Simulation summary

At the r²SCAN level, BaGa2Sn in Pnma shows a real part of the dielectric function at 633 nm of -1.6 and an imaginary dielectric function ε2(633 nm) of 24.
At the HSE level, substitutional N on the S site (NS) in CsSmSiS4 in P2_12_12_1 (Wyckoff site 4a, x = 0.11, y = 0.25, z = 0.85) (remark: 4f levels left out) shows a (0/+) defect level above the top of the valence band of 1.10 eV, a (0/+) defect level below the bottom of the conduction band of 2.72 eV, a (-/0) defect level above the top of the valence band of 1.17 eV and a (-/0) defect level below the bottom of the conduction band of 2.65 eV.
According to r2SCAN+rVV10 with HSE06 band edges, substitutional N on the O site (NO) in WOBr4 in I4 (assuming phase equilibrium with the bulk decomposition products) (remark: further charges may be stable) has a midgap formation energy of 1.44 eV.
At the r²SCAN level, Y3Rh2Ir in P-3m1 shows an Y 4d orbital occupancy per atom of 2.0, an occupied Y 4d band center relative to the Fermi level of -2.60 eV, a Rh 4d orbital occupancy per atom of 8.4, an occupied Rh 4d band center relative to the Fermi level of -2.36 eV, an Ir 5d orbital occupancy per atom of 8.1 and an occupied Ir 5d band center relative to the Fermi level of -2.57 eV.
At the r2SCAN+U+rVV10 level, FePtCl6 in C2/c shows a magnetization M of 0.00 μB/atom.
According to r²SCAN, CaYIn in P6_3/mmc has a bare Drude plasma energy of 1.68 eV, a minimum unscreened plasma energy over polarizations of 1.54 eV, a lowest bulk plasmon energy of 11.79 eV, a localised surface plasmon Q factor (−ε1/ε2) for 633 nm light of 0.43, a solar energy absorption of an opaque layer of 45 % and a visible light transmission (VLT) through a 10 nm film of 34 %.
According to PBE0, the B–Ge complex (BSi–GeSi) in β-Si3N4 has a (-/0) defect level above the top of the valence band of 1.23 eV.
At the HSE level, substitutional Zr on the Hf site (ZrHf) in amorphous Al2HfO5 (remark: this method missed its lab check; a learned potential made the glass; only 3 of 6 sites gave a value) shows a spread (1σ) across sites of the vertical defect level above Ev for charge +1 to 0 of 0.33 eV.
At the r2SCAN+rVV10 level, Tl3La2US6 in C2/m shows an electron DOS mass mde of 2.3 m0, an effective density of states in the conduction band at 300 K of 8.7e+19 cm⁻³, a splitting between the lowest CB and the next like-spin CB of 0.02 eV, a hole effective mass of 10 m0, a mdh* of 9.5 m0 and a NV (300 K) of 7.3e+20 cm⁻³.
According to r²SCAN, CsSb(PO4)2 in P-3 has a one-dimensional r.m.s. amplitude of vibration of cesium atoms at 0 K of 0.049 Å, a one-dimensional r.m.s. amplitude of vibration of antimony atoms at 0 K of 0.032 Å, a one-dimensional r.m.s. amplitude of vibration of phosphorus atoms at 0 K of 0.040 Å and a one-dimensional r.m.s. amplitude of vibration of oxygen atoms at 0 K of 0.060 Å.
According to r²SCAN, NiRhGe in Pnma has a perceptual lightness L* of 75, an a* coordinate in CIELAB color space of 4, a b* of 0.00 and a metric chroma C*ab of 4.
According to r2SCAN+rVV10, Hg3SeS2 in Cc has a density of states at the Fermi energy including spin-orbit interaction of 0.006 per eV per atom.
At the r2SCAN+rVV10 with HSE06 band edges level, a P6_3/mmc Sr(10-10) contact to C2/m Lu2Si2O7(110) (remark: this method failed a lab check: a barrier's change between two metals on one substrate) shows a barrier height ΦBn of 1.06 eV and a barrier height ΦBp of 5.66 eV.
According to r2SCAN+rVV10, GeSb4Se4 in P-3m1 has a mean Bader charge on germanium atoms of 0.71 e, a mean Bader charge on antimony atoms of 0.51 e and a mean Bader charge on selenium atoms of -0.68 e.
According to r2SCAN+rVV10, Fm-3m NaCl(100) deposited on P4_2/mnm TiO2(100) has a work of separation (WoS) of 0.227 J m-2, a smallest cross-interface atomic separation of 2.39 Å and an interfacial dipole of -0.999 eV.
At the PBEsol+DMFT at 600 K with a fixed double counting level, Nb4Mn6CoSi in P-3m1 (double counting: fixed, bands: pbesol, kelvin: 600) shows a magnetic-ion character at the poorer band edge in DMFT, set to 0 if gapless or if a wide band determines the gap of 0.00 %.
At the r²SCAN level, Y2MgPt3Ga4 in P-4m2 shows an enthalpy of formation of -0.93 eV/atom.
At the Boltzmann equation in the hybrid HSE06 level, MnSO4 in Cmcm (temperature: 300) (remark: without scattering by spins) shows a direction-averaged lattice thermal conductivity κ_lat at 300 K from the HSE06 phonon BTE of 2.80 W m⁻¹ K⁻¹, a min. principal κL (300 K, BTE, HSE06) of 2.46 W m⁻¹ K⁻¹ and a ratio of maximum to minimum directional lattice thermal conductivity at 300 K from the Boltzmann transport equation with HSE06 of 1.40.
According to r2SCAN+rVV10, Cmcm HfSi2(021) on R-3m RbSmS2(0001) has a smallest cross-interface atomic separation of 3.33 Å and an interfacial dipole of 2.84 eV.
According to r²SCAN, Na4Rh3VS8 in R-3m has an energy separation to the next valence band of the same spin of 0.00 eV.
At the r²SCAN level, Ti2Mn2RuIrSi2 in P-4m2 shows a Drude plasma frequency of 2.50 eV, a root mean square (RMS) electron velocity on the Fermi surface of 2.67 ×10⁵ m/s, an interconnect figure of merit ρλ of 22.0 ×10⁻¹⁶ Ω m², a lowest Drude plasma frequency of 2.45 eV, an ωp,max of 2.61 eV and a resistivity–mean free path product along the best axis of 19.8 ×10⁻¹⁶ Ω m².
At the r²SCAN level, layered alpha-LiAlO2 (at a temperature of 300 K) shows a third-order force as a percentage of the second-order force for classical thermal displacements of 13, a four-phonon percentage of the total scattering rate of heat-carrying phonons of 15 and a Wigner coherence term as a percentage of total κL of 2.
At the r²SCAN level, a (241)-oriented Nb15MoB16 surface in Cmm2 shows an E_surf of 3.10 J m-2.
At the r²SCAN level, SrRuIn4 in Pmma shows a real part of the dielectric function at 633 nm of 4.7 and an imaginary dielectric function ε2(633 nm) of 26.
According to r2SCAN+rVV10, InSiTe3 in P-31m has a ρ of 5.58 g cm⁻³, a decomposition energy ΔEd (compound minus competing phases) of -40 meV atom⁻¹ and a cohesive energy per atom of 3.29 eV/atom.
According to GGA-PBEsol, rhombohedral ScF3 in R-3c has an enthalpy of formation of -3.97 eV/atom. Measurements on ScF3 (Pm-3m) find a formation enthalpy of -1629.2 kJ/mol, or -4.2214 eV/atom (298 K).
At the r²SCAN level, LiInF4 in Pbcn (at a temperature of 300 K) shows a third-order force as a percentage of the second-order force for classical thermal displacements of 22, a four-phonon percentage of the total scattering rate of heat-carrying phonons of 9 and a Wigner coherence term as a percentage of total κL of 15.
According to r2SCAN+SOC, HgAs2O6 in P-31m has an intrinsic σ/τ along the a axis at 900 K of 0.0022 ×10¹⁸ per Ω m s and an undoped electrical conductivity over relaxation time along the c axis at 900 K of 0.0023 ×10¹⁸ per Ω m s.
According to r2SCAN+SOC, holes in Li2C6H4O8S2·2H2O in P-1 (remark: The holes are so heavy that they may hop rather than move in bands, which the calculation assumes) has a Seebeck coefficient S at T = 300 K and doping concentration 1e+18 cm⁻³ of 736 μV K⁻¹, a Seebeck coefficient S at T = 300 K and doping concentration 1e+19 cm⁻³ of 538 μV K⁻¹, a Seebeck coefficient S at T = 300 K and doping concentration 1e+20 cm⁻³ of 339 μV K⁻¹ and a Seebeck coefficient S at T = 300 K and doping concentration 1e+21 cm⁻³ of 137 μV K⁻¹.
According to r²SCAN, Na3Ca2RhO6 in C2/m has a largest spin magnetic moment in an atom-centered sphere of 0.97 Bohr magnetons.
According to r2SCAN+rVV10, Ra(H2S)(SH)2 in Pmc2_1 has an energy above the hull (EAH) of 0.0 meV atom⁻¹, a cohesive energy per atom of 3.28 eV/atom, a ρ of 3.41 g cm⁻³ and a spin-orbit-corrected formation energy per atom of -0.748 eV/atom.
According to r2SCAN with HSE06 band edges, a missing Cl atom (VCl) in Ba2Ho(BO3)2Cl in P2_1/m has a zero-phonon line (ZPL) for hole capture at q = 0 of 4.07 eV, a reorganisation energy λ for hole capture by a centre of charge 0 of 0.96 eV, a mean phonon energy ħω for hole capture at q = 0 of 35 meV, a lower limit of the Huang-Rhys parameter for hole capture at q = 0 of 27.5, a ΔEb (classical, nonradiative hole capture, q = 0) of 2.54 eV and an Eem (radiative h⁺ capture, initial charge 0) of 3.12 eV.